## NpHg2Cd2 [C2/m, No. 12]
r²SCAN results
conventional cell volume (10 atoms): 246.7 Å³

## Li3BiW4O16 [P2/c, No. 13]
r2SCAN+U results
conventional cell volume (Z = 2): 551.0 Å³
volume per atom: 11.48 Å³

## TiCoIrAl [P4222]
PET-OMat-S (machine-learned potential) results
conventional cell volume: 219.2 Å³
number of atoms in the cell: 16

## rock-salt zinc(II) oxide
r2SCAN+D4 results
conventional cell volume (Z = 4): 77.03 Å³
volume per atom: 9.628 Å³